Calculated properties

formula & space group & case & theory & remark & result \\
\hline
KLaBaF6 & P3, #143 & - & r²SCAN & doubtful & lowest zone-center optical phonon frequency (negative if imaginary) 20.16 cm-1; mean high-frequency relative permittivity 2.399; n_∞ (orientational average) 1.549; linear birefringence (e-ray index minus o-ray index) 0.018 \\
In2AlGaNAs3 & Cm, #8 & - & HSE06 & - & lowest zone-center optical phonon frequency (negative if imaginary) 72.38 cm-1 \\
Y2Ni2Te & P-6m2, #187 & biaxially strained by +2% in the (0001) plane & r²SCAN & - & lowest zone-center optical phonon frequency (negative if imaginary) 78.22 cm-1 \\
ε-InSe & - & uniaxial strain ε = -3% along [0001] & rev-vdW-DF2 & - & lowest zone-center optical phonon frequency (negative if imaginary) 21.05 cm-1 \\
scheelite-type ScVO4 & I41/a & -2% biaxial strain in the (110) plane & PBEsol & - & lowest zone-center optical phonon frequency (negative if imaginary) 153.4 cm-1; mean high-frequency relative permittivity 6.278; n_∞ (orientational average) 2.506 \\
Ti2W2C3 & C2/m & - & HSE06 & - & lowest zone-center optical phonon frequency (negative if imaginary) 138.7 cm-1 \\
Sr2ZnO2Br2 & C2/m, #12 & biaxially strained by +0.5% in the (100) plane & r²SCAN & - & lowest zone-center optical phonon frequency (negative if imaginary) 60.09 cm-1; mean high-frequency relative permittivity 3.487; n_∞ (orientational average) 1.867 \\
BaZnAsI & R-3m, #166 & - & r2SCAN+D3(BJ) & - & lowest zone-center optical phonon frequency (negative if imaginary) 25.22 cm-1 \\
WRh & Pmma, #51 & - & PET-OMat-S (machine-learned potential) & - & lowest zone-center optical phonon frequency (negative if imaginary) 87.24 cm-1 \\
V2MnAl & P42/mmc, #131 & - & PET-OMat-S (machine-learned potential) & - & lowest zone-center optical phonon frequency (negative if imaginary) 115.8 cm-1 \\
Li2BeZnSb2 & P-4m2 & - & SOGGA & - & lowest zone-center optical phonon frequency (negative if imaginary) 54.05 cm-1 \\
Cs2BaCaZnSe4 & Cm, #8 & biaxially strained by +1% in the (010) plane & r²SCAN & - & lowest zone-center optical phonon frequency (negative if imaginary) 26.89 cm-1; mean high-frequency relative permittivity 4.070; n_∞ (orientational average) 2.018 \\